DFT results

formula & symmetry & case & functional & result \\
\hline
CuPbF$_{4}$ & C2/m & - & r2SCAN meta-GGA & polycrystalline transverse sound velocity 1.835 km/s; Debye temperature derived from elastic moduli 246.9 K \\
Mg3Pd3Ga2 & Cmcm & - & r2SCAN meta-GGA & principal EFG component V$_{zz}$ at the Ga site 3.65 ×10²¹ V/m²; EFG asymmetry parameter η at the Ga site 0.15; absolute value of eQV_zz/h at the gallium nucleus 15.1 MHz; Ga NQR frequency ν$_{NQR}$ (highest line) 7.58 MHz \\
hcp metallic silver & P6$_{3}$/mmc & +2.25% shear strain between [11-20] and [0001] & EAM (force field) & strain energy 0.806 meV atom⁻¹; shearing stress 0.677 GPa \\
GaAlTe3 & Cc & - & HSE06 hybrid DFT & computed smallest valence-to-conduction band separation at the same k-point 1.85 eV; computed band gap including spin-orbit coupling 1.22 eV; computed smallest direct gap including spin–orbit coupling (SOC) 1.68 eV \\
Ta$_{3}$Hf$_{5}$N$_{12}$ & I2$_{1}$3 & - & r2SCAN meta-GGA & density 10.83 g/cm³; cohesive energy per atom 7.23 eV per atom; total DOS at the Fermi energy 0.34 per eV per atom \\
BaMg$_{2}$SbBi & Cm & - & r2SCAN meta-GGA & computed band gap E$_{g}$ 1.11 eV \\
Li$_{10}$SiP$_{2}$Se$_{12}$ & P4$_{2}$mc & +1% uniaxial strain along [100], other dimensions held & r2SCAN meta-GGA & strain energy 0.259 meV atom⁻¹; axial stress under uniaxial loading (tensile positive) 0.370 GPa \\
BiSnAs & C2/m & - & r²SCAN+rVV10 & ⟨V$_{Bader}$⟩(Sn) 25.1 Å3; ⟨V$_{Bader}$⟩(Bi) 32.3 Å3; ⟨V$_{Bader}$⟩(As) 28.8 Å3 \\
Na3Ag2Cl6 & R-3m & - & HSE06 hybrid DFT & computed band gap in one spin channel 4.78 eV \\
Ag$_{2}$Si & R-3m & - & DFT (PBEsol) & cell volume per atom 16.8 Å^3/atom \\
InCoLa$_{2}$O$_{6}$ & P2$_{1}$/c & - & r²SCAN+U & energy above the convex hull 28 meV atom⁻¹; density 7.27 g/cm³ \\
M'-YTaO4 & P2/c & - & r2SCAN meta-GGA & effective mass m$_{n}$* for electrons 35° away from the c axis 1.2 m_e; effective electron mass at 35° to the a* axis 2.4 m_e; effective mass of electrons along the crystallographic b axis 2.6 m_e \\